Calculated properties

Rh2In3 [P-3m1, No. 164] by DFT (r2SCAN) -> density 9.535 g cm⁻³, mean nearest-neighbour distance 2.723 Å, cell parameter a 4.483 Å, c 5.505 Å, average of the 11 shortest interatomic distances from the Rh site 2.848 Å
Y2Ga [I4/mcm, No. 140] by DFT (r2SCAN) -> theoretical energy band gap 0.00 eV
film of GaS(0001) on PbSe(100) by r²SCAN+rVV10 -> W_sep 0.30 J/m2, closest atomic contact across the interface 3.58 Å, interface dipole potential step ΔV -0.07 eV
KNaBe2F6 [C2/c] by DFT (r2SCAN) -> K/μ 1.83, longitudinal sound velocity v_L 5.42 km/s, transverse elastic wave velocity v_t 3.05 km/s, average sound velocity 3.39 km/s, Debye temperature 438 K, amorphous limit of the lattice thermal conductivity 1.2 W/mK
DyCuGe [P6_3mc, No. 186] by DFT (r2SCAN) -> R(450 nm) 45 %, R(550 nm) 60 %, R(633 nm) 62 %, R(650 nm) 61 %
Y6BSe5 [C2/m, No. 12] by DFT (r2SCAN) -> average volume of yttrium atoms by Bader partitioning 16.0 Å³, average volume of boron atoms by Bader partitioning 26.2 Å³, average volume of selenium atoms by Bader partitioning 31.8 Å³
Ag7Se [Fm-3m, No. 225] by DFT (r2SCAN) -> absorption cross section per unit volume of a small sphere in water from 400 to 700 nm 24 μm²/μm³, absorption cross section per unit volume of a small sphere in water from 700 to 1350 nm 3.6 μm²/μm³
RhPt2Zn6 [C2/m, No. 12] by DFT (r2SCAN) -> R(450 nm) 51 %, R(550 nm) 59 %, R(633 nm) 63 %, R(650 nm) 64 %